First-principles data

formula & symmetry & theory & result \\
\hline
trigonal BaSrZn$_{2}$In$_{2}$ intermetallic & No. 164 & DFT-r2SCAN & volume of the unit cell 174.2 Å³; number of formula units Z 1 \\
tetragonal vanadium molybdenum antimonide (V$_{4}$MoSb$_{4}$) & No. 87 & DFT-r2SCAN & volume of the unit cell (18 atoms) 352.3 Å³ \\
rhombohedral palladium nickel silicide (PdNiSi$_{4}$) & No. 166 & DFT-PBEsol & volume of the unit cell (hexagonal axes) 260.8 Å³; number of atoms in the cell 18; volume per atom 14.49 Å³ \\
tetragonal Ca$_{5}$Se$_{4}$Te & No. 87 & B1WC & volume of the unit cell 532.2 Å³; number of formula units Z 2 \\
cubic strontium ruthenium bismuth oxide (Sr$_{2}$RuBiO$_{6}$) & No. 225 & DFT-PBEsol & volume of the unit cell 582.3 Å³; number of atoms in the cell 40; volume per atom 14.56 Å³ \\
monoclinic GeC$_{2}$O$_{6}$ & No. 5 & vdW-DF-cx & volume of the unit cell (Z = 2) 161.7 Å³; volume per atom 8.983 Å³ \\
monoclinic silver zinc gallium selenide (AgZn$_{2}$GaSe$_{4}$) & No. 6 & SG4 & volume of the unit cell (8 atoms) 187.9 Å³; volume per atom 23.49 Å³ \\
orthorhombic MgAg$_{2}$SiS$_{4}$ & No. 42 & DFT (LDA) & volume of the unit cell 654.5 Å³; number of formula units Z 4 \\
tetragonal hafnium zirconium carbide (Hf$_{2}$ZrC$_{3}$) & No. 139 & DFT-r2SCAN & volume of the unit cell (12 atoms) 152.2 Å³ \\
orthorhombic Y$_{2}$PoSe$_{2}$ & No. 71 & r²SCAN+rVV10 & volume of the unit cell (10 atoms) 326.1 Å³ \\
orthorhombic cesium erbium antimonide (Cs$_{3}$Er$_{2}$Sb$_{3}$) & No. 59 & DFT-r2SCAN & volume of the unit cell (16 atoms) 708.3 Å³; volume per atom 44.27 Å³ \\
Cu2C2N2SeS & Pm & DFT-r2SCAN & volume of the unit cell 145.6 Å³; number of formula units Z 1 \\